Simulation summary

Mn2N3 (Pbca); DFT (r2SCAN); magnetic moment: 0.00 μB/formula unit
Pd3PtFe4 (C2/m); WC (remark: another spin order may be lower); magnetic moment: 13.21 μB/formula unit
AgMn8Sr8Na7H48 (Cm); DFT (r2SCAN) (remark: the magnetic order is undecided); magnetic moment: 16.00 μB/formula unit
InAlOs2O8 (P-1); rev-vdW-DF2 (remark: another spin order may be lower); magnetic moment: 1.12 μB/formula unit
Cu3Fe (P4/mmm); revPBE; magnetic moment: 0.00 μB/formula unit
NpTiCl6 (C2/m); r2SCAN+U+rVV10; magnetic moment: 5.00 μB/formula unit
Lu2Ba3O5Cl2 (I4/mmm); DFT (r2SCAN); magnetic moment: 0.00 μB/formula unit
VBaP2 (P4/nmm); DFT (PBEsol); magnetic moment: 0.38 μB/formula unit
Bi2Tl3O4Br3 (P4/mmm); r2SCAN+rVV10; magnetic moment: 0.00 μB/formula unit
Sr2FeZnO6 (Fm-3m); SCAN; magnetic moment: 4.00 μB/formula unit
Al3ZnFeMn (I4/mmm); DFT (PBEsol) (remark: another spin order may be lower); magnetic moment: 1.55 μB/formula unit
MoFeF7 (Imma); r2SCAN+U; magnetic moment: 0.00 μB/formula unit
Y4O4S3 (Amm2); DFT (r2SCAN); magnetic moment: 0.00 μB/formula unit
U3PbTl3Se8 (R-3m); r2SCAN+rVV10; magnetic moment: 7.00 μB/formula unit
SnAl2Fe3 (P-3m1); HSE12s (remark: another spin order may be lower); magnetic moment: 6.98 μB/formula unit
BiCa2I (R-3m); r2SCAN+rVV10; magnetic moment: 0.00 μB/formula unit
Ga24Zn23MgO24N24 (Cm); DFT (r2SCAN); magnetic moment: 0.00 μB/formula unit
GaAgS2 (P63/mmc); DFT (r2SCAN); magnetic moment: 0.00 μB/formula unit
V3Fe5O12 (C2); r2SCAN+U; magnetic moment: 3.0 μB/formula unit
Ni2CoFe3Ge3 (Amm2); HSE12 (remark: another spin order may be lower); magnetic moment: 9.82 μB/formula unit
MnTiTe4 (P-3m1); MN15-L; magnetic moment: 3.14 μB/formula unit
Ga2Ge2SeS (P3m1); r2SCAN+D4; magnetic moment: 0.00 μB/formula unit
Sc2La2Si2O (I4/mmm); DFT (r2SCAN); magnetic moment: 1.65 μB/formula unit
VOs (Pm-3m); DFT (r2SCAN); magnetic moment: 0.7 μB/formula unit